rhombohedral AlLaO$_3$ in R-3c, complex of a substitutional Sr impurity at the La site and a substitutional F impurity at the O site by DFT-r2SCAN => minimum computed energy of the pair at 4.56 Å relative to the pair at its shortest separation (total charge 0) 0.10 eV, minimum computed energy of the pair at 4.64 Å relative to the pair at its shortest separation (total charge 0) 0.11 eV, minimum computed energy of the pair at 4.65 Å relative to the pair at its shortest separation (total charge 0) 0.11 eV, minimum computed energy of the pair at 4.74 Å relative to the pair at its shortest separation (total charge 0) 0.11 eV
m-ZrO$_2$, complex of a substitutional Ca impurity at the Zr site and a substitutional C impurity at the O site by DFT-r2SCAN => minimum computed energy of the pair at 3.88 Å relative to the pair at its shortest separation (total charge -4) -0.79 eV, minimum computed energy of the pair at 4.05 Å relative to the pair at its shortest separation (total charge -4) -0.71 eV, minimum computed energy of the pair at 4.27 Å relative to the pair at its shortest separation (total charge -4) -0.72 eV, minimum computed energy of the pair at 4.4 Å relative to the pair at its shortest separation (total charge -4) -0.81 eV, minimum computed energy of the pair at 4.47 Å relative to the pair at its shortest separation (total charge -4) -0.72 eV, minimum computed energy of the pair at 4.52 Å relative to the pair at its shortest separation (total charge -4) -0.53 eV